Cs4Ce3PuSe8 in R-3m was studied in r2SCAN+rVV10, where its energy above the hull (EAH) equals 1 meV atom⁻¹, its cohesive energy (E_coh) equals 4.57 eV atom⁻¹ and its crystal density equals 5.48 g/cm^3. Within DFT-r2SCAN, CaMg2ZnF8 in Cmmm is found to have a F_vib including zero-point energy at 50 K of 53 meV atom⁻¹, a F_vib including zero-point energy at 100 K of 51 meV atom⁻¹, a F_vib including zero-point energy at 200 K of 40 meV atom⁻¹, a F_vib including zero-point energy at 298 K of 21 meV atom⁻¹, a F_vib including zero-point energy at 600 K of -76 meV atom⁻¹ and a F_vib including zero-point energy at 1000 K of -263 meV atom⁻¹.